Calculations on MnPt [P4/mmm] with PET-OMat-S (machine-learned potential) (remark: doubtful: it relaxed to a cell whose proportions differ from the given one's by over 8%) yield a unit-cell volume of 29.97 Å³, a number of formula units Z of 1 and a volume per atom of 14.98 Å³.

With DFT-r2SCAN, we obtain for MgCdSnS$_3$ [#156] a unit-cell volume (6 atoms) of 125.5 Å³.

Calculations on chalcopyrite AgGaSe$_2$ with DFT-r2SCAN yield a unit-cell volume (Z = 4) of 398.2 Å³ and a volume per atom of 24.89 Å³.

Calculations on Ba$_3$OS$_2$ [#164] with DFT-HSE06 yield a unit-cell volume (6 atoms) of 170.6 Å³.

With DFT-r2SCAN, we obtain for Ra2GaSi3H [P3m1] a unit-cell volume of 171.2 Å³ and a number of formula units Z of 1.

Calculations on Li2ZnSi [F-43m] with vdW-DF-cx yield a unit-cell volume (16 atoms) of 220.8 Å³.

Calculations on Hf$_4$NbMoC$_5$N [#1] with DFT-r2SCAN yield a unit-cell volume of 140.8 Å³ and a number of atoms in the cell of 12.

Calculations on CoPd$_5$HfGe$_4$ [#38] with DFT-r2SCAN yield a unit-cell volume (Z = 2) of 338.5 Å³.

Calculations on Sn5S2Se3 [I4/mmm] with MACE-MPA-0 (machine-learned potential) yield a unit-cell volume of 533.7 Å³ and a number of atoms in the cell of 20.

Calculations on NbWB$_3$ [#63] with DFT-r2SCAN yield a unit-cell volume (20 atoms) of 193.2 Å³ and a volume per atom of 9.660 Å³.

With PBEsol+U+SOC, we obtain for ordered ZnS$_{0.25}$Se$_{0.5}$Te$_{0.25}$ [#115] a unit-cell volume of 184.5 Å³, a number of atoms in the cell of 8 and a volume per atom of 23.06 Å³.

Calculations on MgCd$_2$ZnTe$_4$ [#82] with DFT-PBEsol yield a unit-cell volume of 517.2 Å³, a number of formula units Z of 2 and a volume per atom of 32.32 Å³.

With DFT-r2SCAN, we obtain for Sc$_2$IrIn [#123] a unit-cell volume (Z = 1) of 78.24 Å³.

With PET-OMat-S (machine-learned potential), we obtain for Zr$_2$NbN$_3$ [#65] a unit-cell volume (Z = 4) of 282.8 Å³ and a volume per atom of 11.78 Å³.

Calculations on Sb$_2$Te [#129] with PBE+D3(BJ) yield a unit-cell volume (Z = 2) of 166.9 Å³.

Calculations on Ag$_3$In$_5$Sn$_3$Sb [#38] with DFT-PBEsol yield a unit-cell volume (24 atoms) of 615.4 Å³.

With DFT-PBEsol, we obtain for Cs$_2$PdZnBr$_6$ [#139] a unit-cell volume of 621.3 Å³, a number of atoms in the cell of 20 and a volume per atom of 31.07 Å³.

Calculations on Cr$_5$Se$_8$ [#12] with DFT-r2SCAN yield a unit-cell volume of 596.7 Å³ and a number of formula units Z of 2.

With PET-OMat-S (machine-learned potential), we obtain for TaNb$_5$N$_6$ [#174] a unit-cell volume of 140.5 Å³ and a number of formula units Z of 1.

With DFT-r2SCAN, we obtain for AgIrO$_3$ [#51] a unit-cell volume of 121.6 Å³, a number of formula units Z of 2 and a volume per atom of 12.16 Å³.

Calculations on CaMg14CrO16 [Pmmm] with r2SCAN+U yield a unit-cell volume (32 atoms) of 310.7 Å³.

Calculations on CoAu$_3$AgCd$_3$ [#99] with DFT-PBE yield a unit-cell volume (8 atoms) of 145.4 Å³ and a volume per atom of 18.17 Å³.

Calculations on InAl$_3$N$_2$P$_2$ [#35] with DFT-PBEsol yield a unit-cell volume of 254.6 Å³ and a number of formula units Z of 2.

With DFT (LDA), we obtain for SrNiPtZn2 [Cmcm] a unit-cell volume (Z = 4) of 347.0 Å³.